Computed values

## rhombohedral RbGeAs [R3m, no. 160]
r²SCAN+rVV10 results
energy above hull: 58 meV/atom
cohesive energy: 3.03 eV/atom
density: 4.53 g/cm³

## C14H12N2O2 [P21/c]
r²SCAN+rVV10 shifted to the HSE06 gap results
refractive index at long wavelengths: 1.99
electronic permittivity: 3.96
refractive index at 589 nm: 2.19
birefringence at long wavelengths: 0.265
birefringence at 589 nm: 0.469
Abbe number: 4.3

## orthorhombic IrWNb6 [Amm2, no. 38]
OFR2 results
density of states within about 0.4 eV of the Fermi level: 0.725 states/eV per atom

## tetragonal InCu2Tm2 [P4/mbm, no. 127], (110) surface plane, terminated by a half layer of In over Tm
r2SCAN results
tensile surface stress averaged over directions: 0.7 N/m

## B33 PtHf
r2SCAN results
states at the Fermi level: 0.40 per eV per atom

## orthorhombic Y2BaO4 [Pnma, no. 62], Ba 3d5/2 photoelectron line
HSE06 results
binding energy from the valence band top: 773.08 eV

## triclinic IrAuF6 [P-1, no. 2]
r2SCAN results
hole mass within layers: 2.3 m_e
hole density of states mass: 7.0 m_e
effective density of valence states at 300 K: 4.6e+20 per cm³
distance to the next valence band of its spin: 0.24 eV
distance to the valence top of the other spin: 0.10 eV

## LiSrPuSe3 [P21/m]
r²SCAN+rVV10 results
mean Bader basin volume (Li): 3.5 Å³
mean Bader basin volume (Sr): 20.0 Å³
mean Bader basin volume (Pu): 21.6 Å³
mean Bader basin volume (Se): 37.9 Å³

## tetragonal AlIr2Mn2Ti2Si [P-4m2, no. 115]
r²SCAN+SOC results
spin magnetisation: 0.11 T

## orthorhombic GaCaB3O7 [Cmme, no. 67]
r2SCAN results
electronic permittivity: 3.16
lowest optical vibration at Γ: 109 cm⁻¹
highest vibration at Γ, with the longitudinal shift: 1369 cm⁻¹

## orthorhombic AuLi3S2 [Ibam, no. 72], (121) surface plane
r2SCAN results
surface energy: 0.45 J/m²

## cubic In2O3, molybdenum incorporated on the indium sublattice paired with hydrogen in an interstitial position
HSE06 results
net spin moment (charge +4): 0 μB
net spin moment (charge +3): 1 μB
net spin moment (charge +2): 2 μB

## rhombohedral Al7Au3Nd [R-3c, no. 167]
r2SCAN results
colour CIELAB (L*): 81
colour CIELAB (a*): 0.00
colour CIELAB (b*): 2
colour CIELAB (C*): 2

## orthorhombic GaGd2Ge [Amm2, no. 38]
r2SCAN results
states at the Fermi level: 0.36 per eV per atom

## Ba2RhPdZn6 [Fm-3m]
r2SCAN results
states at the Fermi level per eV per atom of its element (Ba 5d): 0.67
states at the Fermi level per eV per atom of its element (Rh 4d): 0.23
states at the Fermi level per eV per atom of its element (Pd 4d): 0.10
states at the Fermi level per eV per atom of its element (Zn 3d): 0.004

## monoclinic C13H16BNO2 [C2/c, no. 15]
r²SCAN+rVV10 results
field gradient Vzz (B): 2.92 ×10²¹ V/m²
field gradient's asymmetry (B): 0.51
quadrupole coupling size (B): 2.87 MHz
highest NQR line (B): 1.49 MHz
field gradient Vzz (O): 13.3 ×10²¹ V/m²
field gradient's asymmetry (O): 0.22

## rhombohedral MoVF6 [R-3, no. 148], calculated at 300 K
r²SCAN+U results
median free path (heat carriers): 28 nm
median speed (heat carriers): 3.5 km/s
median lifetime (heat carriers): 8.0 ps

## tetragonal PaCrF6 [I4/mmm, no. 139]
r²SCAN+U results
electrons per atom (filled shells, F 2p): 5.5
band centre from the valence band top (filled shells, F 2p): -6.73 eV

## rhombohedral GaTi2C [R3m, no. 160]
r2SCAN results
volume: 13.6 Å³ per atom

## non-crystalline Al0.54Hf0.46O1.03N0.46
r²SCAN+rVV10 results
remark: a learned potential made the glass
harmonic heat capacity (100 K): 0.132 J/(g K)
harmonic heat capacity (150 K): 0.207 J/(g K)
harmonic heat capacity (200 K): 0.271 J/(g K)
harmonic heat capacity (250 K): 0.323 J/(g K)
harmonic heat capacity (300 K): 0.362 J/(g K)
harmonic heat capacity (400 K): 0.416 J/(g K)

## tetragonal RhIr6V [P4/mmm, no. 123], neutral iridium antisite on the vanadium site, supercell of 32 atoms
PBEsol results
density of states within about 0.4 eV of the Fermi level: 0.948 states/eV per atom

## CaNi3Ga2 [P6/mmm]
r2SCAN results
unscreened plasma energy of free electrons: 4.89 eV
least unscreened plasma energy over polarisations: 2.65 eV
lowest plasmon: 14.77 eV
plasmonic quality −ε1/ε2 at 633 nm: 1.0
sunlight absorbed by an opaque piece: 36 %
daylight through a 10 nm film: 45 %

## dhcp FeH, (11-20) surface plane, 6.5 Å thick
PBEsol results
density of states within about 0.2 eV of the Fermi level: 0.618 states/eV per atom
spin polarisation near the Fermi level: -47.17 %
largest spin moment on one atom: 2.488 μB

## monoclinic Bi4PtNi [P2/m, no. 10]
r²SCAN+rVV10 results
interband ε2 (3 eV): 12
interband ε2 (5 eV): 5.9